DFT results

| Formula | Symmetry | System | Functional | Remark | Result |
|---|---|---|---|---|---|
| intermetallic BaPdSn4 | Cmcm | - | r²SCAN | - | Fermi-level DOS including spin-orbit effects 0.46 per eV per atom |
| Cs2BaCd2S4 (cesium barium cadmium sulfide) | C2/m | - | r²SCAN+rVV10 | - | hull distance 11 meV per atom; cohesive energy E_c 3.49 eV/atom; calculated density 4.43 g/cm3 |
| LiSrBiMoO6 | R3 | - | derived from HSE06, and from the study of self-trapping (r²SCAN, with the carrier's self-interaction removed), with any spin-orbit correction | - | calculated bandgap with any SOC correction, minus the depth of the electron polaron level 1.30 eV |
| cubic K2TeBr6 | Fm-3m | -1% uniaxial strain along [001] | HSE | doubtful | hole effective mass (harmonic mean over directions) 1.470 m0 |
| EuGaF6 (europium gallium fluoride) | Fm-3m | - | r²SCAN shifted to the HSE06 gap | - | static refractive index n(0) 1.36; ε_∞ 1.85; real part of the complex refractive index at 589 nm 1.37; V-number 110; photon energy hν at the 1 per micron onset of direct absorption 5.24 eV; calculated optical absorption onset relative to E_g 0.13 eV |
| Na2SnS3·7H2O | P-1 | - | r²SCAN+rVV10 | - | mean Na Bader volume 8.4 Å^3; mean Sn Bader volume 18.9 Å^3; mean O Bader volume 20.1 Å^3; mean H Bader volume 2.4 Å^3; mean S Bader volume 34.4 Å^3 |
| intermetallic ScHfCoIr | F-43m | - | r²SCAN | - | spontaneous magnetization 0.18 T; spin polarization at the Fermi level 69 % |
| Na3InSb2 (sodium indium antimonide) | P2_1/c | 121Sb Mössbauer spectroscopy | r²SCAN+rVV10 | - | mean isomer shift δ with respect to InSb 0.51 mm/s |
| K2MnTe2 (potassium manganese telluride) | Ibam | - | r²SCAN+rVV10 and HSE06 | - | position of the strongest infrared absorption band 177 cm-1; infrared intensity I_IR of the strongest IR-active phonon 146 km/mol; total IR intensity 484 km/mol; maximum polar LO phonon wavenumber 207 cm-1 |
| Co2GeTe5 | Pnnm | - | r²SCAN+rVV10 | - | maximum atomic magnetic moment μ_max 1.15 μ_B; spontaneous magnetization 0.12 T; spin polarization ratio at the Fermi energy (absolute value) 57 %; energy by which FM order is favored over the best competing order 67 meV per magnetic atom |
| Heusler Co2FeIn | - | - | r²SCAN | - | minimum Co–Fe interatomic distance 2.57 Å; minimum Co–In interatomic distance 2.57 Å |
| intermetallic Gd7Pd3 | P6_3mc | - | r²SCAN | - | L* 76; CIELAB a* 3; b* value 4; C* value in CIELAB color space 5 |
| La4AsS3 | I4/mmm | - | r²SCAN+rVV10 | - | reflectance at 450 nm 21 %; reflectance at 550 nm 14 %; reflectance at 633 nm 11 %; reflectance at 650 nm 15 % |
| RbReO4 | I41/a | holes | r²SCAN + spin-orbit coupling | The holes are so heavy that they may hop rather than move in bands, which the calculation assumes | thermopower at 600 K for a doping level of 1e+18 cm⁻³ 880 uV/K; thermopower at 600 K for a doping level of 1e+19 cm⁻³ 681 uV/K; thermopower at 600 K for a doping level of 1e+20 cm⁻³ 483 uV/K; thermopower at 600 K for a doping level of 1e+21 cm⁻³ 285 uV/K |
| Hf3Co2Si3 | Cmcm | - | r²SCAN | the magnetic order is undecided | net magnetization 0.2 Bohr magnetons per atom |
| Mo2O5 (molybdenum oxide) | I-4 | - | r²SCAN+U | metallic, and in good metals electrons carry most of the heat | B/G 2.60; longitudinal sound velocity 6.76 km/s; transverse speed of sound 3.41 km/s; mean acoustic wave velocity 3.83 km/s; characteristic Debye temperature Θ 478 K; minimum phonon thermal conductivity 1.3 W/m-K |
| Ag5CuO2Te | P4/mmm | - | MN15-L | - | density of states N(E) averaged over approximately E_F ± 0.2 eV 0.101 states/eV per atom |
| NaGaSnS4 (sodium gallium tin sulfide) | I-4 | - | PET-OMAD-S (machine-learned potential) | without LO-TO splitting | maximum zone-center phonon frequency (no LO-TO splitting) 359 cm-1 |
| Ca3Ni7SiGe | R-3m | R-3m order with 100% unlike pairs | HSE | doubtful: it includes the strain energy of another functional's geometry | total energy with respect to the R3m-ordered phase 0.026 meV per atom |
| intermetallic LaMg3Bi3 | P6_3/m | - | r²SCAN+rVV10 | - | calculated direct band gap with SOC 0.42 eV |
| VO(PO4) | C2/c | - | r²SCAN | - | minimum P–O interatomic distance 1.52 Å; minimum V–O interatomic distance 1.80 Å |
| C3H6N10O3 | P1 | at 4 GPa | optB88-vdW | doubtful | effective mass of electrons 4.75 m0 |
| Gd3Si5 on top of Si(001), with F segregated at the interface | - | - | r²SCAN with HSE06 band edges | this method failed its lab check; 4f levels left out | φ_Bn 0.30 eV; φ_Bp 0.82 eV |
| Gd3ScO6 (gadolinium scandium oxide) | Cmc2_1 | - | r²SCAN | - | volume 14 A^3/atom |